Simulation summary

| Formula | Symmetry | Case | Theory | Result | measured |
|---|---|---|---|---|---|
| BaMg2Bi2 | P-3m1, trigonal | - | PET-OMAD-S (machine-learned potential) | lowest optical phonon at the zone centre (negative if imaginary) 50.76 cm⁻¹; mean linear thermal expansion coefficient at 300 K 17.08 10⁻⁶/K; thermal expansion coefficient across the c axis at 300 K 11.13 10⁻⁶/K; thermal expansion coefficient along the c axis at 300 K 28.97 10⁻⁶/K; mean Grüneisen parameter at 300 K 1.372; heat capacity at constant pressure at 300 K 123.10 J/(mol K) | - |
| AcCu3Tc4O12 | Im-3, cubic | - | PBEsol, quasi-harmonic to first order, at constant pressure | heat capacity at constant pressure at 300 K by PBEsol 418 J/(mol K) | - |
| cubic CdS | F-43m, cubic | P = 2 GPa | PBEsol | mean Grüneisen parameter at 300 K 0.136; heat capacity at constant pressure at 300 K 45.96 J/(mol K); entropy at 298.15 K 72.26 J/(mol K) | CdS (P63mc) at ambient pressure: Grüneisen parameter = 0.61 (298 K), heat capacity = 47.6 J/(mol K) (300 K), standard entropy = 69 J/(mol K) (298 K) |
| CsNa2Li2Cl5 | Amm2, orthorhombic | - | a learned potential, harmonic, on a structure that the potential relaxed and DFT didn't | ratio of the lowest phonon gap's upper edge to its lower (1 if there is no gap) by a learned potential 1.03; zero-point energy by a learned potential 30.4 meV per atom; vibrational entropy at 298 K by a learned potential 362 J/(mol K) | - |